DFT results

LaIrZn (space group P-62m)
functional: optB86b-vdW
remark: doubtful: it includes the strain energy of another functional's geometry
ΔE_f: -0.63 eV/atom

P6222 NbGe2(0001)/P63/mmc WSe2(0001)
functional: r²SCAN+rVV10 with HSE06 band edges
remark: this method failed a lab check: a barrier's change between two metals on one substrate
Schottky barrier height for electrons: 0.481 eV
Schottky barrier height for holes: 0.934 eV